DFT results

We ran r²SCAN on Bi$_4$GeSnZn$_2$ [I$\bar{4}$] and found that its ρ$_{calc}$ is 7.251 g/cc, its mean nearest-neighbour (NN) spacing is 2.748 angstrom, its a is 6.420 angstrom, its cell length c is 12.87 angstrom and its ⟨d⟩ from the Bi site to its 4 NNs is 2.785 angstrom.
We ran r²SCAN on AlB$_6$O$_{18}$ScSr$_6$ [R$\bar{3}$] and found that its ρ$_{calc}$ is 4.19 g/cc, its energy relative to competing phases is -17 meV per atom and its E$_{coh}$ is 6.48 eV/atom.
We ran r2SCAN+rVV10 on SSc$_3$Se$_3$ [C2/m] and found that its ρ$_{calc}$ is 4.40 g/cc, its energy relative to competing phases is 1 meV per atom, its E$_{coh}$ is 5.45 eV/atom and its N(E$_F$) is 0.30 per eV per atom.
We ran r²SCAN on amorphous Ca70Zr20La10 (remark: a learned potential made the glass; the alloy has partly unmixed; some cells are partly ordered) and found that its density d is 2.58 g/cc.